{"formula": "Sc3FeAg", "sg": "P2_1/m, monoclinic", "xc": "r2SCAN", "formation energy [eV atom⁻¹]": -0.08}
{"formula": "In4Ga2P5As", "sg": "P3m1, trigonal", "xc": "r2SCAN", "formation energy [eV atom⁻¹]": -0.38}